Calculated properties

1. Al3 Ge1 Pd3 Pt1 [R3]: r2SCAN plasma frequency 4.38 eV, rms Fermi velocity 7.05 ×10⁵ m/s, resistivity times mean free path 19.2 ×10⁻¹⁶ Ω m², lowest plasma frequency 4.28 eV, highest plasma frequency 4.58 eV, resistivity times mean free path along best axis 17.5 ×10⁻¹⁶ Ω m²
2. titanium dioxide (110) (P4_2/mnm)/rhombohedral RbLaO2(10-14) interface: r2SCAN+rVV10 work of separation 1.29 J/m², shortest distance across 1.74 Å, interface dipole 2.79 eV
3. Cs2EuF6 [P-3m1]: HSE06 computed least direct gap 2.05 eV
4. Mg14 Mn1 O16 Sr1 [Pmmm]: r2SCAN mean spins with what they induce (Mn) 4.95 μB
5. Al1 Ge3 Zr2 [Amm2]: r2SCAN reflectance (450 nm) 52 %, reflectance (550 nm) 52 %, reflectance (633 nm) 50 %, reflectance (650 nm) 50 %
6. K2Zn2AsSb [P-6m2]: GAM elastic constant C44 9.27 GPa, Poisson's ratio (Hill average) 0.225, longitudinal speed of sound in a polycrystal 3.462 km/s, transverse speed of sound in a polycrystal 2.061 km/s, elastic Debye temperature 214.3 K
7. Al1 Co3(11-20) surface [P-6m2], 7.7 Å thick: MS-PBEl work function 4.2 eV
8. Al2 Ni1(100) surface [C2/m], 6.4 Å thick: r2SCAN (remark: doubtful) density of states within about 0.2 eV of the Fermi level 0.465 states/eV per atom